{"formula": "CoNiPd2", "sg": "P-6m2", "case": "double counting: fixed, bands: r2scan, kelvin: 600", "xc": "r²SCAN+DMFT at 600 K with a fixed double counting, paramagnetic", "PM-state E_gap (DMFT) [eV]": 0.0}
{"formula": "Tm3ScV4Ge4", "sg": "P4mm", "case": "double counting: fixed, bands: r2scan, kelvin: 600", "xc": "r²SCAN+DMFT at 600 K with a fixed double counting, paramagnetic", "remark": "4f levels left out; 4f moments left out", "PM-state E_gap (DMFT) [eV]": 0.0, "DMFT quasiparticle mass enhancement m*/mb": 1.50, "γ_DMFT per f.u. [mJ/(mol K²)]": 55.5, "largest screened local moment along one axis from paramagnetic DMFT [μ_B]": 0.80, "largest equal-time local moment along one axis in DMFT [μ_B]": 2.03}
{"formula": "Fe5B3", "sg": "I4/mcm", "xc": "r²SCAN+DMFT at 600 K with a fixed double counting, paramagnetic", "PM-state E_gap (DMFT) [eV]": 0.0}
{"formula": "Mn2Co3Si", "sg": "P63/mmc, #194", "case": "double counting: fixed, bands: pbesol, kelvin: 600", "xc": "PBEsol+DMFT at 600 K with a fixed double counting, paramagnetic", "PM-state E_gap (DMFT) [eV]": 0.0, "largest screened local moment along one axis from paramagnetic DMFT [μ_B]": 3.47, "largest equal-time local moment along one axis in DMFT [μ_B]": 3.65}